CrCu2GeSe4 [Pmn21, #31] by PBEsol+DMFT -> largest persistent d-electron local moment in the paramagnet 4.480 μ_B, largest instantaneous d-shell magnetic moment 4.546 μ_B
CuMg14NiO16 [P4/mmm] by DFT-HSE06 -> high-frequency dielectric constant 3.26, index of refraction (n) 1.80, birefringence 0.042, reflectivity below the band gap 0.082, electronic polarisability 30.4 Å³ per formula unit
SnCsSe3 [P-1, #2], electron carriers by HSE06+SOC -> Seebeck coefficient at 600 K and a carrier concentration of 1e+18 cm⁻³ -562 μV K⁻¹, Seebeck coefficient at 600 K and a carrier concentration of 1e+19 cm⁻³ -366 μV K⁻¹, Seebeck coefficient at 600 K and a carrier concentration of 1e+20 cm⁻³ -186 μV K⁻¹, Seebeck coefficient at 600 K and a carrier concentration of 1e+21 cm⁻³ -66 μV K⁻¹
sodium triniobate [Pmmn, #59] by r²SCAN shifted to the HSE06 gap -> direct-transition absorption onset at α = 1 × 10⁴ cm⁻¹ 4.57 eV, theoretical absorption onset relative to the band gap 0.43 eV, direct-transition absorption onset at α = 10 × 10⁴ cm⁻¹ 4.82 eV, 589 nm absorption coefficient due to k-conserving transitions 0.00 per μm, ideal solar conversion efficiency of a 0.5 micron thick PV cell without phonon-assisted absorption 0.0 %
NpBaO3 [Pm-3m, #221] by TM (remark: doubtful) -> DOS within ~0.2 eV of EF 0.913 states/eV per atom, spin polarization near the Fermi level 100 %
TmNi2Ge2 [I4/mmm], (104) surface, no spin by DFT-r2SCAN -> γ_surf 1.32 J/m^2
AlCo8 [I4/mmm, #139] by DFT-r2SCAN -> G-modulus 92.4 GPa, E-modulus 240 GPa, negative ratio of transverse to axial strain 0.30, mass density 8.30 g cm⁻³, hydrostatic bulk modulus 197 GPa, universal elastic anisotropy index 2.1
NiSi2(111)/LaNi2(111) interface by r²SCAN+rVV10 -> shortest film–substrate distance 2.23 Å
copper selenophosphate [I-42m, #121], temperature: 300 by DFT-r2SCAN -> κph ∥ c (300 K, BTE, r2SCAN) 3.22 W m⁻¹ K⁻¹
RhLa2SrO6 [P21/c, #14], (10-1)-oriented surface, O-terminated, with O, O and La beneath by DFT-r2SCAN -> offset of the empty surface band minimum below the bulk CBM 0.15 eV, isotropic surface stress f (tensile positive) 0.8 N/m
HfSnS4 [P3m1] by PET-OMat-S+D3(BJ) (machine-learned potential) -> frequency of the lowest Γ-point optical mode (negative values denote imaginary frequencies) 22.52 cm⁻¹
Mn2NiTl3F9 [P-3m1, #164] by r²SCAN+U -> absolute local spin moment on Ni including SOC 1.74 μ_B, absolute local spin moment on Mn including SOC 4.25 μ_B
Rh6NbSc [Fm-3m, #225] by DFT-r2SCAN -> ħω_p 6.10 eV, vF,rms 6.03 ×10⁵ m/s, ρ0 × λ 8.43 ×10⁻¹⁶ Ω m²
V2NbBaO8 [P-3m1, #164] by r²SCAN+U -> Ba 5d projected DOS at the Fermi level (states/eV per Ba atom) 0.015, Nb 4d projected DOS at the Fermi level (states/eV per Nb atom) 0.56, V 3d projected DOS at the Fermi level (states/eV per V atom) 0.45, O 2p projected DOS at the Fermi level (states/eV per O atom) 0.039
Sn2Co2LaB [P4/mmm, #123] by PET-OMat-S (machine-learned potential) -> V/N 17.6 A^3/atom
diamond-cubic germanium [Fd-3m, #227], In(Ge)–S(Ge) complex by DFT-HSE06 (remark: a level of In_Ge–S_Ge(-1) may be missing) -> spin magnetic moment in the -1 charge state 0 μ_B
Ti2Ta2C3 [C2/m], (201) surface, ending in Ti over C by DFT-r2SCAN -> vacuum work function 3.31 eV
BaB2HfO6 [R-3c] by r²SCAN+D3(BJ) -> theoretical minimum vertical band gap 5.397 eV
KHg(SCN)3 [P21/m] by DFT-r2SCAN -> ΔE_hull 247 meV/atom, cohesive energy (E_coh) 4.33 eV atom⁻¹, mass density 2.98 g cm⁻³, spin-orbit-corrected formation energy per atom -0.027 eV atom⁻¹; vs experiment: KHg(SCN)3 (monoclinic): density = 3 g/cm³
Ir4TbSr [R-3m, #166], (0001)-oriented surface by DFT-r2SCAN -> vacuum work function 2.51 eV
ordered CdGe0.5Si0.5P2 [I-4, #82] by DFT-PBEsol -> harmonic average of the effective mass of holes over crystal directions 0.234 mₑ, GH 38.58 GPa, Hill-averaged Young's modulus 99.34 GPa, elastic tensor component C11 116.5 GPa, elastic tensor component C12 58.31 GPa
ordered Mg0.5Cd0.5SiP2 [I-4, #82], Sb(Si) by the study of a defect (r²SCAN, along one configuration coordinate) -> defect luminescence FWHM at 300 K 0.31 eV, defect electron-phonon coupling strength (Huang-Rhys S) 9.0
Ga2CuPdTi2 [P-6m2, #187] by DFT-r2SCAN -> Ti 3d projected DOS at the Fermi level (states/eV per Ti atom) 0.77, Pd 4d projected DOS at the Fermi level (states/eV per Pd atom) 0.16, Cu 3d projected DOS at the Fermi level (states/eV per Cu atom) 0.13, Ga 4s projected DOS at the Fermi level (states/eV per Ga atom) 0.011, Ga 4p projected DOS at the Fermi level (states/eV per Ga atom) 0.24
RuO2/6H-SiC(0001) Schottky junction by DFT-r2SCAN -> γ_int -3.41 J/m^2
Hf3ScMg2N6 [C2/m, #12] by DFT-r2SCAN -> V/N 11.3 A^3/atom
CuCoRu2Ti4 [Amm2, #38] by DFT-r2SCAN -> enthalpy of formation -0.49 eV atom⁻¹
lithium ethanethiolate [P21/c, #14] by r²SCAN+rVV10 -> Pugh's ductility index (B/G) 2.15, longitudinal sound velocity vL 3.91 km s⁻¹, transverse acoustic velocity 2.09 km s⁻¹, average sound velocity 2.34 km s⁻¹, Debye characteristic temperature 317 K, minimum lattice contribution to the thermal conductivity 0.93 W m⁻¹ K⁻¹
NbMnP [P-62m] by DFT-r2SCAN -> magnetization M 0.27 μ_B/atom
cubic zinc telluride, Cl(Te)–P(Te) complex by DFT-HSE06 (remark: the host may rearrange around Cl_Te–P_Te(-2)) -> (0/−2) defect level above the top of the valence band 2.07 eV, (0/−2) defect level below the bottom of the conduction band 0.16 eV
Fe4Y3B4C3 [I4/mmm, #139] by DFT-r2SCAN -> ħω_p 2.03 eV, vF,rms 2.73 ×10⁵ m/s, ρ0 × λ 37.3 ×10⁻¹⁶ Ω m², minimum unscreened plasma frequency 0.71 eV, largest principal plasma frequency 2.44 eV, product of resistivity and electron mean free path along the most favourable axis 26.4 ×10⁻¹⁶ Ω m²
La2Ni4AlSi3 [P-4m2], (100) surface, no spin by DFT-r2SCAN -> γ_surf 1.47 J/m^2
CdSnSSe [P2/m, #10], under biaxial strain of -0.8% in the (001) plane by DFT-r2SCAN -> V/N 23.7 A^3/atom